First-principles data

1. IrGa₂ in Cmcm, element: Ga: r²SCAN+rVV10 field gradient Vzz at Ga -10.12 10²¹ V/m², asymmetry η of the gradient at Ga 0.84, quadrupole coupling of ⁶⁹Ga 41.84 MHz, quadrupole resonance frequency of ⁶⁹Ga 23.26 MHz